First-principles data

At the MACE-MPA-0 (machine-learned potential) level, alpha-cristobalite SiO2 in P41212 shows a conventional cell volume (Z = 4) of 186.0 Å³.